{"compound": "YTi2Rh4Al", "space_group": "R-3m", "method": "r²SCAN", "remark": "metallic, and in good metals electrons carry most of the heat", "bulk over shear modulus": 5.11, "longitudinal sound speed [km/s]": 4.55, "transverse sound speed [km/s]": 1.79, "mean sound speed [km/s]": 2.03, "Debye temperature [K]": 240, "minimum lattice thermal conductivity [W/(m K)]": 0.71}
{"compound": "Fe₉Ti₇O₂₄", "space_group": "P1", "method": "r²SCAN+U", "shear modulus [GPa]": 69.2, "Young's modulus [GPa]": 185, "Poisson ratio": 0.33, "density [g/cm³]": 4.81, "hydrostatic bulk modulus [GPa]": 182, "universal anisotropy index": 0.23}